DFT results

* BaCaH4 (space group P-1, no. 2): r²SCAN magnetic moment 0.00 μB per formula unit
* Ra2Cu2PuS5 (space group C2/m, no. 12): r²SCAN+rVV10 magnetic moment 4.0 μB per formula unit
* post-perovskite CaRhO3: r²SCAN magnetic moment 1.0 μB per formula unit
* Al4V2O11 (space group P321): r²SCAN+rVV10 magnetic moment 0.00 μB per formula unit
* TlAg3MgTiO6 (space group P-6c2, no. 188): HSE magnetic moment 0.00 μB per formula unit
* LiNiSnO4 (space group Imma, no. 74): r²SCAN+U magnetic moment 1.00 μB per formula unit
* Cr3Mn2 (space group P-421m, no. 113): r²SCAN+rVV10 magnetic moment 1.51 μB per formula unit
* HfFe4Pd (space group F-43m): optB88-vdW magnetic moment 8.48 μB per formula unit
* Y5Fe4CoB5 (space group P4/n): r²SCAN (remark: the magnetic order is undecided) magnetic moment 6.29 μB per formula unit
* AlPaO4 (space group I41/amd, no. 141): r²SCAN magnetic moment 0.00 μB per formula unit
* Li2FeAlO4 (space group C2221, no. 20): r²SCAN+U magnetic moment 0.00 μB per formula unit
* CuBi2F8 (space group C2/m, no. 12): MGGAC (remark: another spin order may be lower) magnetic moment 1.00 μB per formula unit